Simulation summary

At the DFT-PBEsol level, BaYFe2O5 (P4/mmm) (remark: not the ground state) shows a mean density of states in a window of roughly ±0.2 eV centred on E_F of 0.394 states/eV per atom, a spin polarization P close to the Fermi level of -36.15 % and a maximum site-projected spin moment of 2.889 Bohr magnetons.
According to rVV10, RuPtRhAl (F-43m) (on the lattice of RuPtNiAl) (remark: doubtful: the average over energy may be far from the value at the Fermi level itself, and can even change the other way) has a mean density of states in a window of roughly ±0.2 eV centred on E_F of 1.457 states/eV per atom.
According to r²SCAN+rVV10, Fe4Ga3 (I4/mmm) (on the lattice of Fe4Al3) has a mean density of states in a window of roughly ±0.2 eV centred on E_F of 0.472 states/eV per atom, a spin polarization P close to the Fermi level of -30.93 % and a maximum site-projected spin moment of 2.677 Bohr magnetons.
According to DFT (LDA), LuScSi (I4/mmm) (-3% biaxial strain in the (001) plane) has a mean density of states in a window of roughly ±0.2 eV centred on E_F of 1.317 states/eV per atom.
Experimentally, unstrained Co2MnGa (L21, Fm-3m) has an ordered moment of 3 μB (for Mn). At the DFT (r2SCAN) level, Heusler Co2MnGa (Fm-3m) (-2.4% uniaxial strain along [110], other dimensions held) shows a mean density of states in a window of roughly ±0.2 eV centred on E_F of 0.529 states/eV per atom, a ⟨v_F⟩ of 2.326 10⁵ m/s, a spin polarization P close to the Fermi level of 38.68 % and a maximum site-projected spin moment of 2.789 Bohr magnetons.
At the r²SCAN+SOC level, In2Te (Cmcm) shows a mean density of states in a window of roughly ±0.2 eV centred on E_F of 0.355 states/eV per atom.
At the hybrid DFT (HSE06) level, Ti3MoC2As2 (P3m1) shows a mean density of states in a window of roughly ±0.2 eV centred on E_F of 0.193 states/eV per atom.
According to HISS, Zr6GaSb (Pm-3) (lattice fixed to that of Ta6GaSb) has a mean density of states in a window of roughly ±0.2 eV centred on E_F of 0.909 states/eV per atom.